- Sr$_3$Ga$_2$P$_4$ (space group #15), substitutional Nd on the Sr site, 4e site at (0, 0.1, 0.25), most favorable growth conditions for the defect: r2SCAN with HSE06 band edges (remark: further charges may be stable) formation energy with Fermi level at valence band top (charge +1) -0.18 eV, formation energy with Fermi level at valence band top (charge 0) 1.31 eV, formation energy with Fermi level at valence band top (charge -1) 3.31 eV
- AgZnAsO4 (space group I-4), N on O's site, in equilibrium with the phases into which the crystal would decompose: r2SCAN with HSE06 band edges formation energy with Fermi level at valence band top (charge +1) 4.34 eV, formation energy with Fermi level at valence band top (charge 0) 4.08 eV, formation energy with Fermi level at valence band top (charge -1) 5.80 eV
- LiTaO$_3$ (space group #62), substitutional C on the O site, Wyckoff position 8d at (0.2, 0.6, 0.71), chemical potential limit that minimizes the defect formation energy: r2SCAN with HSE06 band edges formation energy with Fermi level at valence band top (charge +4) -6.96 eV, formation energy with Fermi level at valence band top (charge +2) -1.13 eV, formation energy with Fermi level at valence band top (charge +1) 2.05 eV, formation energy with Fermi level at valence band top (charge -1) 7.31 eV, formation energy with Fermi level at valence band top (charge -2) 10.41 eV
- Y$_2$(CN$_2$)$_3$ (space group #12), Cu at an interstitial site, at the allowed chemical potentials that minimize its formation energy: r2SCAN with HSE06 band edges formation energy with Fermi level at valence band top (charge +2) -0.68 eV, formation energy with Fermi level at valence band top (charge +1) -0.25 eV, formation energy with Fermi level at valence band top (charge 0) 2.40 eV, formation energy with Fermi level at valence band top (charge -1) 5.44 eV
- SrLu$_2$O$_4$ (space group #62), interstitial Lu, at the allowed chemical potentials that minimize its formation energy: r2SCAN with HSE06 band edges formation energy with Fermi level at valence band top (charge +3) -5.37 eV, formation energy with Fermi level at valence band top (charge +1) 3.44 eV, formation energy with Fermi level at valence band top (charge 0) 7.98 eV
- Cu$_6$NbVTe$_8$ (space group #111), vanadium-site vacancy, at the allowed chemical potentials that minimize its formation energy: r2SCAN+rVV10 with HSE06 band edges (remark: further charges may be stable) formation energy with Fermi level at valence band top (charge 0) 1.63 eV, formation energy with Fermi level at valence band top (charge -1) 2.30 eV, formation energy with Fermi level at valence band top (charge -2) 3.30 eV
- CsOH (space group #62), O-site vacancy, at the allowed chemical potentials that minimize its formation energy: r2SCAN with HSE06 band edges (remark: further charges may be stable) formation energy with Fermi level at valence band top (charge +2) -5.41 eV, formation energy with Fermi level at valence band top (charge +1) -2.12 eV, formation energy with Fermi level at valence band top (charge 0) 0.36 eV
- Ge4TeSe3 (space group R3m), F on Se's site, in the growth that favours it most: r2SCAN+rVV10 with HSE06 band edges (remark: further charges may be stable) formation energy with Fermi level at valence band top (charge -1) 2.54 eV
- B6As (space group R-3m), S on As's site, in the growth that favours it most: r2SCAN with HSE06 band edges formation energy with Fermi level at valence band top (charge +1) -0.49 eV, formation energy with Fermi level at valence band top (charge 0) 1.47 eV, formation energy with Fermi level at valence band top (charge -1) 4.51 eV
- Ca$_4$(CN$_2$)N$_2$ (space group #62), Ca-site vacancy, growth environment most conducive to this defect, lattice site 4c (0.38, 0.25, 0.88): r2SCAN with HSE06 band edges formation energy with Fermi level at valence band top (charge +1) 2.31 eV, formation energy with Fermi level at valence band top (charge -1) 4.32 eV, formation energy with Fermi level at valence band top (charge -2) 5.63 eV
- InBr$_3$ (space group #148), substitutional Se on the Br site, at the allowed chemical potentials that minimize its formation energy: r2SCAN+rVV10 with HSE06 band edges formation energy with Fermi level at valence band top (charge +3) -1.06 eV, formation energy with Fermi level at valence band top (charge +2) -0.17 eV, formation energy with Fermi level at valence band top (charge +1) 0.16 eV, formation energy with Fermi level at valence band top (charge 0) 1.37 eV, formation energy with Fermi level at valence band top (charge -1) 3.43 eV
- BaGa$_4$O$_7$ (space group #31), substitutional N on the O site, 4b site (0.23, 0.85, 0.36), under growth conditions most favorable to the defect: r2SCAN with HSE06 band edges formation energy with Fermi level at valence band top (charge +1) 1.47 eV, formation energy with Fermi level at valence band top (charge 0) 2.33 eV, formation energy with Fermi level at valence band top (charge -1) 4.38 eV
- GeSb$_2$Te$_4$ (space group #160), substitutional Ga on the Ge site, at the allowed chemical potentials that minimize its formation energy: r2SCAN+rVV10 with HSE06 band edges formation energy with Fermi level at valence band top (charge 0) 0.52 eV, formation energy with Fermi level at valence band top (charge -1) 0.52 eV
- CaSnO$_3$ (space group #62), Ca antisite on the Sn site, at the allowed chemical potentials that minimize its formation energy: r2SCAN with HSE06 band edges (remark: further charges may be stable) formation energy with Fermi level at valence band top (charge +2) 3.04 eV, formation energy with Fermi level at valence band top (charge +1) 3.81 eV, formation energy with Fermi level at valence band top (charge 0) 4.98 eV, formation energy with Fermi level at valence band top (charge -1) 5.32 eV, formation energy with Fermi level at valence band top (charge -2) 7.04 eV
- CuAlBr4 (space group P-42c), Mg on Cu's site, in equilibrium with the phases into which the crystal would decompose: r2SCAN+rVV10 with HSE06 band edges formation energy with Fermi level at valence band top (charge +1) -0.12 eV, formation energy with Fermi level at valence band top (charge -1) 6.11 eV
- Nb2Ir2GaSb (space group I-42d), Nb vacancy, in the growth that favours it most: r2SCAN with HSE06 band edges formation energy with Fermi level at valence band top (charge +1) 2.75 eV, formation energy with Fermi level at valence band top (charge 0) 3.33 eV, formation energy with Fermi level at valence band top (charge -1) 3.98 eV, formation energy with Fermi level at valence band top (charge -2) 4.64 eV, formation energy with Fermi level at valence band top (charge -3) 5.45 eV
- YOF (space group P21/c), O vacancy, in the growth that favours it most: r2SCAN with HSE06 band edges (remark: further charges may be stable) formation energy with Fermi level at valence band top (charge +2) -7.08 eV, formation energy with Fermi level at valence band top (charge +1) -3.76 eV, formation energy with Fermi level at valence band top (charge 0) 0.65 eV, formation energy with Fermi level at valence band top (charge -1) 6.74 eV, formation energy with Fermi level at valence band top (charge -2) 13.04 eV
- monoclinic Cu$_2$SiS$_3$, Si antisite on the Cu site, 4a site (0, 0.09, 0), most favorable growth conditions for the defect: r2SCAN with HSE06 band edges (remark: further charges may be stable) formation energy with Fermi level at valence band top (charge +3) 1.15 eV, formation energy with Fermi level at valence band top (charge +2) 1.55 eV, formation energy with Fermi level at valence band top (charge +1) 1.87 eV, formation energy with Fermi level at valence band top (charge 0) 3.32 eV, formation energy with Fermi level at valence band top (charge -1) 4.75 eV
- ZnBeTe$_2$ (space group #31), substitutional Ho on the Zn site, at the allowed chemical potentials that minimize its formation energy: r2SCAN+rVV10 with HSE06 band edges formation energy with Fermi level at valence band top (charge 0) 3.10 eV
- AgMg$_2$InTe$_4$ (space group #121), In-site vacancy, at the allowed chemical potentials that minimize its formation energy: r2SCAN+rVV10 with HSE06 band edges formation energy with Fermi level at valence band top (charge +3) 1.93 eV, formation energy with Fermi level at valence band top (charge +2) 1.84 eV, formation energy with Fermi level at valence band top (charge 0) 2.43 eV, formation energy with Fermi level at valence band top (charge -1) 3.35 eV, formation energy with Fermi level at valence band top (charge -2) 4.44 eV, formation energy with Fermi level at valence band top (charge -3) 6.17 eV
- CuZn$_2$AlTe$_4$ (space group #121), substitutional Li on the Zn site, at the allowed chemical potentials that minimize its formation energy: r2SCAN+rVV10 with HSE06 band edges formation energy with Fermi level at valence band top (charge 0) 0.81 eV, formation energy with Fermi level at valence band top (charge -1) 0.87 eV
- double perovskite Sr$_2$YTaO$_6$, Ta-site vacancy, at the allowed chemical potentials that minimize its formation energy: r2SCAN with HSE06 band edges formation energy with Fermi level at valence band top (charge +2) 4.11 eV, formation energy with Fermi level at valence band top (charge 0) 7.73 eV, formation energy with Fermi level at valence band top (charge -1) 9.40 eV, formation energy with Fermi level at valence band top (charge -2) 12.00 eV, formation energy with Fermi level at valence band top (charge -3) 14.02 eV, formation energy with Fermi level at valence band top (charge -4) 16.32 eV
- Na$_{14}$Mg$_2$Te$_9$ (space group #147), interstitial Mg, at the allowed chemical potentials that minimize its formation energy: r2SCAN+rVV10 with HSE06 band edges (remark: further charges may be stable) formation energy with Fermi level at valence band top (charge +1) -0.45 eV, formation energy with Fermi level at valence band top (charge 0) 1.88 eV
- BaNdGaO$_4$ (space group #19), substitutional Mg on the Ga site, at the allowed chemical potentials that minimize its formation energy: r2SCAN with HSE06 band edges formation energy with Fermi level at valence band top (charge -1) 2.38 eV